Ba2CaWO6 in C2/m was studied in r2SCANh, where its cell volume equals 295.0 Å³ and its number of formula units Z equals 2.